Simulation summary

Ir(111) bonded to Ta2O5(110) (B-type pentoxide structure) was studied in r2SCAN+rVV10, where its spacing equals 2.13 Å.
Within DFT (r2SCAN), Sn2Hf (space group Fddd, #70) is found to have a field gradient Vzz (Hf) of -5.93 ×10²¹ V/m², a field gradient's asymmetry (Hf) of 0.29, a quadrupole coupling size (Hf) of 483 MHz, a highest NQR line (Hf) of 103 MHz, a field gradient Vzz (Sn) of -15.9 ×10²¹ V/m² and a field gradient's asymmetry (Sn) of 0.58.